{"compound": "cubic Sc₃Mg₅", "space_group": "Im3̄m", "method": "DFT-r2SCAN", "E_above_hull [meV/atom]": 1, "cohesive energy E_c [eV atom⁻¹]": 2.61, "DOS(E_F) [per eV per atom]": 0.67, "unenhanced Sommerfeld coefficient γ [mJ/(mol K²)]": 12.64, "density ρ [g/cm^3]": 2.30}
{"compound": "monoclinic BaCu₂Sb₂", "space_group": "C2/m", "method": "DFT-r2SCAN", "E_above_hull [meV/atom]": 0.0, "cohesive energy E_c [eV atom⁻¹]": 3.53, "DOS(E_F) [per eV per atom]": 0.25, "unenhanced Sommerfeld coefficient γ [mJ/(mol K²)]": 2.90, "density ρ [g/cm^3]": 7.02, "energy of formation including the spin-orbit interaction [eV atom⁻¹]": -0.548}
{"compound": "tetragonal Sc₄Pt", "space_group": "I4/m", "method": "DFT-r2SCAN", "E_above_hull [meV/atom]": 77, "cohesive energy E_c [eV atom⁻¹]": 4.91, "DOS(E_F) [per eV per atom]": 0.53, "unenhanced Sommerfeld coefficient γ [mJ/(mol K²)]": 6.20, "density ρ [g/cm^3]": 5.68, "energy of formation including the spin-orbit interaction [eV atom⁻¹]": -0.545}
{"compound": "Ba4Y2Cu5PdO14", "space_group": "Pmmm", "method": "r²SCAN+U", "E_above_hull [meV/atom]": 24, "DOS(E_F) [per eV per atom]": 0.28, "unenhanced Sommerfeld coefficient γ [mJ/(mol K²)]": 17.4, "density ρ [g/cm^3]": 6.49}